Task: estimate the HSE06 + SOC result for n-type conduction in alpha-SnTe.
Answer: Seebeck coefficient at 600 K and a carrier concentration of 1e+20 cm⁻³ -152 μV K⁻¹ and Seebeck coefficient at 600 K and a carrier concentration of 1e+21 cm⁻³ -97 μV K⁻¹

Q: What does r2SCAN + SOC give for electrons in SrAl2Si2O8 (P-3c1)?
A: The Seebeck coefficient at 600 K and a carrier concentration of 1e+18 cm⁻³ is -491 μV K⁻¹ and the Seebeck coefficient at 600 K and a carrier concentration of 1e+19 cm⁻³ is -296 μV K⁻¹.

Task: estimate the HSE06 + SOC result for hole transport in HfZrO₄ (P2₁, #4).
Answer: Seebeck coefficient at 600 K and a carrier concentration of 1e+18 cm⁻³ 759 μV K⁻¹, Seebeck coefficient at 600 K and a carrier concentration of 1e+19 cm⁻³ 561 μV K⁻¹, Seebeck coefficient at 600 K and a carrier concentration of 1e+20 cm⁻³ 366 μV K⁻¹ and Seebeck coefficient at 600 K and a carrier concentration of 1e+21 cm⁻³ 192 μV K⁻¹

Task: estimate the r2SCAN + SOC result for holes in NaSrP (P-62m).
Answer: Seebeck coefficient at 600 K and a carrier concentration of 1e+18 cm⁻³ 589 μV K⁻¹, Seebeck coefficient at 600 K and a carrier concentration of 1e+19 cm⁻³ 394 μV K⁻¹, Seebeck coefficient at 600 K and a carrier concentration of 1e+20 cm⁻³ 221 μV K⁻¹ and Seebeck coefficient at 600 K and a carrier concentration of 1e+21 cm⁻³ 143 μV K⁻¹